Simulation summary

InNi4Ca2Si3 (space group P-4m2, tetragonal) by r²SCAN → density of states at the Fermi energy 0.58 per eV per atom
Ag5Cu2 (space group C2/m, monoclinic) by r²SCAN → reflectance at 450 nm 63 %, reflectance at 550 nm 81 %, reflectance at 633 nm 92 %, reflectance at 650 nm 93 %